Calculations on AgBiSbS4 (Imma) with r²SCAN+rVV10 (remark: metallic, and in good metals electrons carry most of the heat) yield a K/G of 4.34, a longitudinal wave speed cL of 3.89 km/s, a sound velocity vT (shear mode) of 1.63 km/s, a vm of 1.85 km/s, a Debye temperature of 189 K and a minimum lattice thermal conductivity of 0.47 W/mK.
Calculations on C16H16CdO10S (C2) with r²SCAN+rVV10 yield a K/G of 2.28, a longitudinal wave speed cL of 3.82 km/s, a sound velocity vT (shear mode) of 2.01 km/s, a vm of 2.25 km/s, a Debye temperature of 316 K and a minimum lattice thermal conductivity of 0.97 W/mK.
Calculations on Yb2Ga (Pnma) with r²SCAN (remark: metallic, and in good metals electrons carry most of the heat) yield a K/G of 1.72, a longitudinal wave speed cL of 2.73 km/s, a sound velocity vT (shear mode) of 1.56 km/s, a vm of 1.74 km/s, a Debye temperature of 175 K and a minimum lattice thermal conductivity of 0.37 W/mK.
Calculations on Y2ScAs3 (P-3m1) with r²SCAN (remark: metallic, and in good metals electrons carry most of the heat) yield a K/G of 1.46, a longitudinal wave speed cL of 5.51 km/s, a sound velocity vT (shear mode) of 3.29 km/s, a vm of 3.64 km/s, a Debye temperature of 380 K and a minimum lattice thermal conductivity of 0.83 W/mK.